HSE06 with spin–orbit coupling run on Ag2Ga2Te3S (C2), holes finished: peak τ-scaled power factor σS²/τ at room temperature under the constraint abs(S) ≥ 100 μV K⁻¹ = 4.2 ×10¹⁰ W/(m K² s), peak τ-scaled power factor σS²/τ at 600 K under the constraint abs(S) ≥ 100 μV K⁻¹ = 21 ×10¹⁰ W/(m K² s)
r²SCAN+rVV10 run on cubic Cu(110) deposited on orthorhombic YF3(010) (remark: this method failed a lab check: work of separation) finished: work of separation per unit area = 0.515 J/m²
r²SCAN with HSE06 band edges run on Bi14O16(SeO4)5 (C2), O vacancy, site 4c at 0.23 0.22 0.31 (remark: further charges may be stable) finished: number of unpaired electrons (q = +2) = 0.00, number of unpaired electrons (q = +1) = 1, number of unpaired electrons (q = 0) = 0.00
DFT (r2SCAN) run on Nb6RuZn (I4/mmm) finished: Im ε_inter at ħω = 0.5 eV = 106, Im ε_inter at ħω = 0.75 eV = 89, Im ε_inter at ħω = 1 eV = 63, Im ε_inter at ħω = 1.25 eV = 42, Im ε_inter at ħω = 1.5 eV = 39, Im ε_inter at ħω = 2 eV = 29
DFT (r2SCAN) run on Ca3Zn3In (C2/m) finished: indium electric field gradient (V_zz) = 9.26 ×10²¹ V/m², EFG asymmetry (In) = 0.60, magnitude of the In quadrupole coupling constant = 173 MHz, highest NQR transition frequency for In = 28.0 MHz
hybrid DFT (HSE06) run on C2H5ClCuO4 (P21/c) finished: calculated VBM–CBM gap = 3.90 eV
DFT (r2SCAN) run on La3Ru2 (R-3c) finished: enthalpy of formation = -0.20 eV atom⁻¹
DFT (r2SCAN) run on PdAl2 (Fm-3m) finished: C11 = 164 GPa, C12 = 99.7 GPa, C44 = 42.2 GPa
DFT (r2SCAN) run on Sr2Ir3O9 (I23) finished: C11 = 235 GPa, C12 = 35.7 GPa, C44 = 43.5 GPa
hybrid DFT (HSE06) run on BaSrZr2O6 (Imm2) finished: lowest optical phonon frequency at Γ (imaginary shown as negative) = 18.03 cm^-1
DFT (r2SCAN) run on YbAlB4 (Cmmm) finished: C11 = 509 GPa, C12 = 46.4 GPa, C13 = 33.1 GPa, C22 = 484 GPa, C23 = 39.7 GPa, C33 = 364 GPa
DFT (r2SCAN) run on MoWPt4Co2 (C2/m), SL with (m, n) = (2, 2) finished: DOS within ~0.4 eV of E_F = 0.867 states/eV per atom, spin polarization near E_F = -13.70 %, highest spin magnetic moment among all atomic sites = 1.701 μB
DFT (r2SCAN) run on ZrTi2 (P6/mmm) finished: crystal density = 5.27 g/cc, ΔE vs. competing phases = 33 meV per atom, E_coh = 4.99 eV atom⁻¹, electronic density of states at the Fermi level N(E_F) = 0.80 per eV per atom
DFT (r2SCAN) run on Y3Au2Sn4 (C2/m) finished: Im ε_inter at ħω = 3 eV = 16, Im ε_inter at ħω = 5 eV = 7.8
r²SCAN+rVV10 run on Na2Al2TeS3 (C2) finished: energy above the convex hull = 17 meV per atom, E_coh = 3.94 eV atom⁻¹, crystal density = 2.75 g/cc, spin-orbit-corrected formation energy per atom = -1.248 eV atom⁻¹
r²SCAN+U run on Y2MnSnO6 (R3) finished: calculated electronic band gap E_g in the nonpolar reference state = 2.60 eV